GGA-PBE run on VPtPd2Si4 (Pm) finished: cell volume (8 atoms) = 118.3 Å³, volume per atom = 14.79 Å³
rev-vdW-DF2 run on W3Se5Te (Cm) finished: cell volume = 388.3 Å³, number of formula units Z = 2
GGA-PBEsol run on LiAuRe2O8 (I-4) finished: cell volume = 314.3 Å³, number of atoms in the cell = 24
MACE-MPA-0 (machine-learned potential) run on ScPd2Ga (Cmcm) finished: cell volume (Z = 4) = 270.2 Å³
GGA-PBEsol run on BaPtTe6 (P-1) finished: cell volume = 307.2 Å³, number of atoms in the cell = 8
r²SCAN run on HfSb (P213) finished: cell volume = 176.6 Å³, number of formula units Z = 4
LDA run on ScSn2 (Fd-3m) finished: cell volume (Z = 8) = 581.2 Å³, volume per atom = 24.22 Å³
MS2 run on C1b MnNiSb finished: cell volume = 200.4 Å³, number of atoms in the cell = 12
GGA-PBEsol run on BaMgAg2P2O8 (P-3) finished: cell volume = 173.9 Å³, number of atoms in the cell = 14, volume per atom = 12.42 Å³
r²SCAN run on GeSnO3 (Pm-3m) finished: cell volume (5 atoms) = 64.50 Å³
PET-OMat-S (machine-learned potential) run on WMoN2 (R3) finished: cell volume (hexagonal axes) = 364.1 Å³, number of formula units Z = 9, volume per atom = 10.11 Å³
PET-OMAD-S (machine-learned potential) run on In3BAs4 (R3m) finished: cell volume (hexagonal axes) = 589.1 Å³, number of formula units Z = 3
GGA-PBEsol run on LaAuSb2 (P4/nmm) finished: cell volume = 202.3 Å³, number of formula units Z = 2, volume per atom = 25.29 Å³
HSE06 run on LaNiO3 (Imma) finished: cell volume (20 atoms) = 220.1 Å³, volume per atom = 11.00 Å³
PBEsol+D3(BJ) run on cubic BaF2 (Fm-3m) finished: cell volume = 225.8 Å³, number of formula units Z = 4
r²SCAN run on Pb2Cd2SeTe3 (Pm) finished: cell volume = 278.9 Å³, number of formula units Z = 1
r²SCAN run on Zr3Cu4Si2 (P-62m) finished: cell volume = 138.4 Å³, number of atoms in the cell = 9
r²SCAN+D4 run on Bi3Te4 (R-3m) finished: cell volume (hexagonal axes) = 731.0 Å³, number of atoms in the cell = 21, volume per atom = 34.81 Å³
r²SCAN+rVV10 run on InPaBr6 (C2/m) finished: cell volume (16 atoms) = 586.1 Å³
r²SCAN run on Au2InGa2 (P21/m) finished: cell volume = 201.1 Å³, number of atoms in the cell = 10
GGA-PBEsol run on Sr2TiFeO6 (P4/mmm) finished: cell volume = 113.1 Å³, number of formula units Z = 1
MACE-MPA-0 (machine-learned potential) run on GaAlAsSb (R3m) finished: cell volume (hexagonal axes) = 316.5 Å³, number of atoms in the cell = 12
GGA-PBE run on CaF2-type PtGa2 finished: cell volume (12 atoms) = 217.0 Å³, volume per atom = 18.09 Å³
r²SCAN+rVV10 run on Fe2SiO3Se (P21/c) finished: cell volume (56 atoms) = 841.1 Å³